Experimental results

In the laboratory, PrBa2Cu3O7 (for Pr, along c, 0 K) shows an ordered moment of 0.74 μB.
According to lab measurements, UGa3 (Pm-3m, AuCu3 type, for U) has an ordered moment of 0.82 μB.
According to lab measurements, CrTiNdO5 (Pbam, for Nd, 1.5 K) has an ordered moment of 2.9 μB.